Calculated properties

- GaAl₂N₃ (P3m1): PET-OMAD-S (machine-learned potential) volume of the unit cell (12 atoms) 129.3 Å³
- YNbO₄ (yttrium niobate) (P4̄m2): PBEsol unit cell volume 67.64 Å³, number of formula units Z 1
- InVF3 (Pm-3m): r²SCAN+rVV10 conventional cell volume (Z = 1) 71.80 Å³
- Ge5SnN8 (Pm): PET-OMat-S (machine-learned potential) volume of the unit cell 187.6 Å³, number of formula units Z 1
- Sr₃CoO₅ (P6₃mc): r²SCAN+U volume of the conventional unit cell (18 atoms) 275.6 Å³
- SiSn (R3̄m): LDA unit cell volume (hexagonal axes) 311.9 Å³, number of atoms in the cell 12
- vacancy-ordered double perovskite Cs2SnCl6 (Fm-3m): PBEsol unit-cell volume (36 atoms) 1107 Å³
- LuB₆O₉(OH)₃ (R3c): r2SCAN unit cell volume (hexagonal axes, Z = 6) 1239 Å³
- MgBi₂O₆ (P3̄1m): r2SCAN conventional cell volume (Z = 1) 115.9 Å³
- FeCo₄Ni₃ (I4/mmm): r2SCAN volume of the conventional unit cell 173.0 Å³, number of formula units Z 2
- Nb₂SnB (P6₃/mmc): PBEsol volume of the unit cell 128.4 Å³, number of formula units Z 2, volume per atom 16.05 Å³
- SrZnGa (P6₃/mmc): AM05 unit cell volume 145.3 Å³, number of formula units Z 2
- TiSnO₄ (I4₁/a): PBEsol unit cell volume 255.2 Å³, number of atoms in the cell 24
- TaNCl (R3̄m): r²SCAN+rVV10 cell volume (hexagonal axes) 288.4 Å³, number of atoms in the cell 18
- L21 ScCu₂In: HSE06 volume of the conventional unit cell 262.8 Å³, number of formula units Z 4, volume per atom 16.42 Å³
- YFeScCrN4 (C2/m): r2SCAN volume of the unit cell 347.5 Å³, number of atoms in the cell 32, volume per atom 10.86 Å³
- LiZr₃C₂ (P6₃/mmc): PET-OMat-S (machine-learned potential) unit cell volume (12 atoms) 204.3 Å³
- HCoO₂ (Cmcm): LDA unit cell volume (Z = 4) 116.6 Å³
- C₁₂H₁₀Li₂O₆ (C2/c): r²SCAN+rVV10 cell volume 1152 Å³, number of formula units Z 4
- VWN2 (Imm2): r2SCAN cell volume (Z = 2) 75.38 Å³
- LaCoGeN (P4/nmm): r²SCAN+rVV10 unit cell volume 125.7 Å³, number of atoms in the cell 8, volume per atom 15.71 Å³
- hexagonal perovskite rubidium nickel chloride: r2SCAN volume of the unit cell (Z = 2) 249.1 Å³, volume per atom 24.91 Å³
- HgIBr (mercury(II) bromide iodide) (P2₁3): r²SCAN+D4 unit-cell volume 472.2 Å³, number of formula units Z 4
- CoMo (Pm3̄m): PBEsol (remark: not the ground state) cell volume 26.05 Å³, number of atoms in the cell 2